First-principles data

Holes in Ba2SrTeO6 [R-3] was studied in r2SCAN+SOC, where its Seebeck coefficient at 300 K (doping 1e+18 per cm³) equals 782 μV/K, its Seebeck coefficient at 300 K (doping 1e+19 per cm³) equals 584 μV/K, its Seebeck coefficient at 300 K (doping 1e+20 per cm³) equals 387 μV/K and its Seebeck coefficient at 300 K (doping 1e+21 per cm³) equals 195 μV/K.

Within HSE06+SOC, electrons as charge carriers in brannerite-type O₆V₂Zn is found to have a Seebeck coefficient at 300 K (doping 1e+18 per cm³) of -763 μV/K, a Seebeck coefficient at 300 K (doping 1e+19 per cm³) of -565 μV/K, a Seebeck coefficient at 300 K (doping 1e+20 per cm³) of -368 μV/K and a Seebeck coefficient at 300 K (doping 1e+21 per cm³) of -179 μV/K.